Na<sub>3</sub>IrF<sub>6</sub> in No. 14 by r2SCAN meta-GGA => ΔE<sub>f</sub> -2.47 eV/atom
Ti<sub>3</sub>N in No. 167 by r2SCAN meta-GGA => ΔE<sub>f</sub> -1.07 eV/atom
Na<sub>5</sub>Mg<sub>6</sub>Zn<sub>4</sub>Al<sub>5</sub>S<sub>20</sub> in No. 82 by r2SCAN meta-GGA => ΔE<sub>f</sub> -1.37 eV/atom
La<sub>3</sub>Pt in No. 63 by r2SCAN meta-GGA => ΔE<sub>f</sub> -0.66 eV/atom
Sc<sub>4</sub>Ru<sub>3</sub>Rh in No. 139 by r2SCAN meta-GGA => ΔE<sub>f</sub> -0.71 eV/atom
ordered Ba<sub>1.5</sub>Ca<sub>0.5</sub>Ge in No. 72 by r2SCAN+rVV10 => ΔE<sub>f</sub> -0.65 eV/atom
NbZrCoSi<sub>2</sub> in No. 12 by MS-PBEl (remark: doubtful: it includes the strain energy of another functional's geometry) => ΔE<sub>f</sub> -0.75 eV/atom
Rb3SI in Pnma by r2SCAN+rVV10 => ΔE<sub>f</sub> -1.40 eV/atom